hybrid DFT (HSE06) gives SrPb₂B₃P₃O₁₅ (#5) a mixing energy relative to PbBPO₅ and SrBPO₅ in the P3221 structure of 0.119 meV atom⁻¹.